{"compound": "Eu2Fe2Ge2C", "space_group": "C2/m", "method": "r2SCAN", "unscreened plasma frequency [eV]": 1.67, "root mean square (RMS) electron velocity on the Fermi surface [×10⁵ m/s]": 1.62, "interconnect figure of merit ρλ [×10⁻¹⁶ Ω m²]": 31.6, "minimum plasma frequency [eV]": 1.22, "maximum Drude plasma frequency [eV]": 2.09, "ρλ product along the best axis [×10⁻¹⁶ Ω m²]": 20.4}